First-principles data

Crystal, Symmetry, System, Theory, Remark, Result
tetragonal Sc5MgCo4, "P4/mmm, No. 123", -, r2SCAN + SOC, -, spin magnetization μ₀M 0.09 T
hexagonal LaRh2Zn3, "P6/mmm, No. 191", -, r2SCAN, -, La 5d PDOS at EF (states/eV/La atom) 0.93; La 4f PDOS at EF (states/eV/La atom) 0.057; Rh 4d PDOS at EF (states/eV/Rh atom) 0.39; Zn 3d PDOS at EF (states/eV/Zn atom) 0.016
monoclinic CsCuPSe3, "P21/c, No. 14", "temperature: 300, doping: 20", a constant relaxation time in r2SCAN with spin-orbit coupling, -, CRTA Seebeck coefficient α at an n-type carrier density of 10²⁰ cm⁻³ and 300 K -146 μV/K; thermopower at 300 K for hole doping of 10²⁰ cm⁻³ within the constant scattering time approximation 201 μV/K
monoclinic Sr2GeO4, "P21/c, No. 14", "substitutional F impurity at the O site, 4e site at (0.14, 0.17, 0.14), most favorable growth conditions for the defect", r2SCAN with HSE06 band edges, -, formation energy with the Fermi level at midgap 0.54 eV
hexagonal Tb3WO6(BO3), "P63, No. 173", "(10-10) slab, outermost layer O, subsurface O and O", r2SCAN, 4f levels left out, position of filled surface states above the valence band edge 1.16 eV; tensile surface stress τ averaged over in-plane directions -0.2 N/m
orthorhombic W2RhIr2B5, "Imm2, No. 44", -, r2SCAN, -, G 187 GPa; Young's modulus 467 GPa; Poisson's ratio ν 0.25; density ρ 14.3 g/cc; bulk modulus 309 GPa; universal elastic anisotropy index 0.10
orthorhombic Sc6Co2Ge, "Immm, No. 71", -, r2SCAN, -, 3d-projected electron count per Sc site in the occupied bands 1.9; Sc 3d-band center vs. EF (occupied states) -1.51 eV; 3d-projected electron count per Co site in the occupied bands 8.0; Co 3d-band center vs. EF (occupied states) -1.78 eV; 4s-projected electron count per Ge site in the occupied bands 1.5; Ge 4s-band center vs. EF (occupied states) -8.81 eV
monoclinic Pd2Pt3Sb2, "C2/m, No. 12", -, r2SCAN, -, bare plasma frequency ωpl 4.23 eV; rms band velocity at the Fermi level 5.55 ×10⁵ m/s; ρλ 16.1 ×10⁻¹⁶ Ω m²; lowest Drude plasma frequency 3.54 eV; largest intraband plasma frequency 4.83 eV; product of resistivity and electron mean free path along the most favourable axis 12.6 ×10⁻¹⁶ Ω m²
rhombohedral InP3, "R-3m, No. 166", -, r2SCAN, -, plasma frequency along the a axis 1.7 eV; ωp (E ∥ c) 1.7 eV
Na3Sc2PaTe6, C2/m, -, r2SCAN+rVV10, -, 3d-projected electron count per Sc site in the occupied bands 1.7; Sc 3d-band center vs. EF (occupied states) -3.12 eV; 6d-projected electron count per Pa site in the occupied bands 2.6; 5f-projected electron count per Pa site in the occupied bands 1.9; Pa 5f-band center vs. EF (occupied states) -1.16 eV; 5s-projected electron count per Te site in the occupied bands 1.7
Li3GdAt6, C2, -, HSE06, -, theoretical Eg^dir 3.39 eV; theoretical E_gap with SO coupling 2.33 eV
Ca2Pt4AlSi3, P-4m2, -, r2SCAN, -, L* value 82; CIELAB a* 0.00; CIE b* 13; chroma C* 13